Formula & Symmetry & Case & Theory & Remark & Result \\
\hline
Sr$_{3}$Ti$_{2}$O$_{7}$(001)/SrS$_{2}$(001) junction & - & - & r2SCAN+rVV10 with HSE06 band edges & - & valence-band edge of Sr$_{3}$Ti$_{2}$O$_{7}$ above that of SrS$_{2}$ 0.455 eV; conduction-band edge of Sr$_{3}$Ti$_{2}$O$_{7}$ above that of SrS$_{2}$ 1.53 eV \\
AlAgTi$_{2}$ & #123 & - & r2SCAN meta-GGA & - & titanium electric field gradient (V$_{zz}$) -1.06 ×10²¹ V/m²; Ti-site field-gradient asymmetry parameter 0.58; Ti quadrupolar coupling constant C$_{Q}$ (absolute value) 6.35 MHz; highest zero-field quadrupole resonance frequency of the Ti nuclei 1.31 MHz; silver electric field gradient (V$_{zz}$) -9.95 ×10²¹ V/m²; Ag-site field-gradient asymmetry parameter 0.00 \\
CaFe2O4-type Y$_{2}$SrO$_{4}$ & - & - & r2SCAN meta-GGA & - & lattice thermal conductivity κ$_{a}$ at 600 K from r2SCAN BTE calculations 1.78 W/mK; lattice thermal conductivity along the b axis at 600 K (BTE, r2SCAN) 3.55 W/mK; lattice thermal conductivity along [001] at 600 K obtained by solving the BTE with r2SCAN force constants 1.68 W/mK; phonon mean free path at which the normalized cumulative κ$_{L}$ reaches 0.5 (BTE with r2SCAN, T = 600 K) 9.1 nm; average lattice thermal conductivity κ$_{L}$ at 600 K without isotope scattering (Boltzmann transport equation, r2SCAN) 2.34 W/mK; Γ$_{4ph}$/Γ$_{total}$ of heat-carrying phonons at 600 K (r2SCAN, BTE) 17.2 % \\
fluorite-type Sn$_{2}$Pt & - & Ta substituting for Sn (Ta$_{\mathrm{Sn}}$), 1 of 16 replaced & HSE06 hybrid DFT & doubtful & substitution energy 0.4 eV \\
SnAg$_{5}$Ba$_{6}$ & #71 & - & r2SCAN meta-GGA & - & reflectance at 450 nm 47 %; reflectance at 550 nm 36 %; reflectance at 633 nm 33 %; reflectance at 650 nm 35 % \\
Ca2Ni2GaC & Immm & (100) surface, 8.0 Å film & DFT (PBEsol) & - & density of states N(E) averaged over approximately E$_{F}$ ± 0.2 eV 0.712 states/eV per atom \\
Ni$_{2}$YLa$_{2}$B$_{2}$N$_{3}$ & #139 & - & r2SCAN meta-GGA & - & La-5d N(E$_{F}$) per eV per La atom 0.49; La-4f N(E$_{F}$) per eV per La atom 0.078; Y-4d N(E$_{F}$) per eV per Y atom 0.31; Ni-3d N(E$_{F}$) per eV per Ni atom 0.75; B-2p N(E$_{F}$) per eV per B atom 0.38; N-2p N(E$_{F}$) per eV per N atom 0.15 \\
V$_{2}$CuCaO$_{7}$ & #13 & - & r2SCAN meta-GGA & - & enthalpy of formation -2.4 eV/atom \\
C$_{2}$H$_{6}$Br$_{2}$SSe & #14 & - & r2SCAN+rVV10 & - & shear modulus G 5.0 GPa; Young's modulus 13.2 GPa; Poisson's coefficient ν 0.31; volumetric mass density 2.81 g/cm3; bulk modulus −V(∂P/∂V) 11.2 GPa; universal elastic anisotropy index 3.0 \\
Cs2UO2Se2 & C2/m & - & r2SCAN+rVV10 & - & energy above the hull (EAH) 0.0 meV/atom; cohesive energy per atom 4.94 eV/atom; volumetric mass density 5.65 g/cm3; formation energy E$_{f}$ calculated with spin–orbit coupling (SOC) -2.296 eV/atom \\
ZrGa2-type Al$_{2}$Ti & - & - & r2SCAN meta-GGA & - & per-atom electron population of the occupied Ti(3d) states 3.1; occupied Ti 3d band centre relative to E$_{F}$ -1.66 eV; per-atom electron population of the occupied Al(3p) states 2.3; occupied Al 3p band centre relative to E$_{F}$ -3.63 eV \\
ZrGaF$_{5}$ & #14 & - & r2SCAN meta-GGA & - & enthalpy of formation -3.4 eV/atom \\
InGeSe$_{3}$ & #148 & - & vdW-DF3-opt2 & - & exfoliation energy per unit area 18.7 meV/Å² \\
C$_{6}$H$_{8}$NNaO$_{5}$ & #46 & - & r2SCAN+rVV10 & - & Bader partial charge averaged over Na sites 0.90 e; Bader partial charge averaged over C sites 0.17 e; Bader partial charge averaged over O sites -0.99 e; Bader partial charge averaged over N sites 0.26 e; Bader partial charge averaged over H sites 0.35 e \\
RuTeSe & P213 & - & r2SCAN meta-GGA & - & enthalpy of formation -0.4 eV/atom \\
columbite-type V$_{2}$MgO$_{6}$ & #60 & - & r2SCAN meta-GGA & - & vibrational free energy at 50 K 78 meV/atom; vibrational free energy at 100 K 77 meV/atom; vibrational free energy at 200 K 71 meV/atom; vibrational free energy at 298 K 59 meV/atom; vibrational free energy at 600 K -13 meV/atom; vibrational free energy at 1000 K -163 meV/atom \\
AcSrNaCl$_{6}$ & #102 & - & r2SCAN+rVV10 & - & sodium electric field gradient (V$_{zz}$) 0.158 ×10²¹ V/m²; Na-site field-gradient asymmetry parameter 0.56; Na quadrupolar coupling constant C$_{Q}$ (absolute value) 0.397 MHz; highest zero-field quadrupole resonance frequency of the Na nuclei 0.209 MHz; strontium electric field gradient (V$_{zz}$) 2.63 ×10²¹ V/m²; Sr-site field-gradient asymmetry parameter 0.46 \\
ordered FeSb$_{1.5}$As$_{0.5}$ & #6 & - & r2SCAN meta-GGA & - & second-order elastic constant C$_{46}$ 0.8 GPa \\
Cs$_{2}$SiIBr$_{5}$ & #107 & - & r2SCAN+rVV10 shifted to the HSE06 gap & - & computed absorption onset energy minus bandgap 0.53 eV; direct absorption edge (α = 10 μm⁻¹) 4.02 eV; direct absorption coefficient at 589 nm 0.14 per μm; theoretical maximum power conversion efficiency of a 0.5 μm thick solar cell from direct absorption 10.9 % \\
SrAu2GaAl & P4/nmm & - & r2SCAN meta-GGA & - & strontium electric field gradient (V$_{zz}$) 1.23 ×10²¹ V/m²; Sr-site field-gradient asymmetry parameter 0.00; Sr quadrupolar coupling constant C$_{Q}$ (absolute value) 9.07 MHz; highest zero-field quadrupole resonance frequency of the Sr nuclei 1.51 MHz; aluminum electric field gradient (V$_{zz}$) -0.57 ×10²¹ V/m²; Al-site field-gradient asymmetry parameter 0.00 \\
Mg$_{2}$BaF$_{6}$ & #123 & evaluated at temperature T = 300 K & r2SCAN meta-GGA & - & κ$_{L}$ along a 4.6 W/mK; LTC along the b-axis 4.6 W/mK; lattice thermal conductivity κ$_{l}$ in the c direction 2.4 W/mK \\
Ag$_{2}$BaGeSeS$_{3}$ & #8 & hole carriers & HSE06 + spin-orbit coupling & - & thermoelectric power at 900 K and a carrier density of 1e+18 cm⁻³ 560 μV K⁻¹; thermoelectric power at 900 K and a carrier density of 1e+19 cm⁻³ 363 μV K⁻¹; thermoelectric power at 900 K and a carrier density of 1e+20 cm⁻³ 181 μV K⁻¹; thermoelectric power at 900 K and a carrier density of 1e+21 cm⁻³ 84 μV K⁻¹ \\
Bi$_{2}$LuO$_{4}$Cl & #123 & - & r2SCAN meta-GGA & - & vibrational free energy at 50 K 48 meV/atom; vibrational free energy at 100 K 45 meV/atom; vibrational free energy at 200 K 30 meV/atom; vibrational free energy at 298 K 5 meV/atom; vibrational free energy at 600 K -108 meV/atom; vibrational free energy at 1000 K -315 meV/atom \\
Pd6Cu2Sn & C2/m & - & r2SCAN meta-GGA & - & lightness (L*) 84; a* 0.00; CIELAB b* (+ yellow, − blue) 5; colour coordinate C* (CIELAB) 5 \\